With r²SCAN, we obtain for zirconium telluride (Zr<sub>2</sub>Te) (space group P6<sub>3</sub>/mmc, #194) a magnetic moment of 0.00 μB per atom.